Formula; Space group; Functional; Bare Drude plasma energy [eV]; Lowest principal unscreened plasma frequency [eV]; Energy of the lowest plasmon mode [eV]; Solar-weighted absorptance of an optically thick sample [%]; Fraction of daylight transmitted by a 10-nm-thick film [%]; Spectral width of the hyperbolic regime [eV]
YbVO₃; P1̄; r²SCAN+U; 0.39; 0.26; 14.19; 82; 89; 0.00